Computed values

PBEsol run on Rh3Ni intermetallic in Pm-3m, (111) slab, 10.7 Å slab finished: density of states within about 0.2 eV of the Fermi level = 1.624 states/eV per atom, spin polarisation near the Fermi level = -6.94 %, largest spin moment on one atom = 0.908 μB